Simulation summary

| crystal | symmetry | functional | conventional cell volume [Å³] | number of formula units Z | volume per atom [Å³] |
|---|---|---|---|---|---|
| Bi2FeGaO6 | Cm | r²SCAN+U | 266.4 | 2 | 13.32 |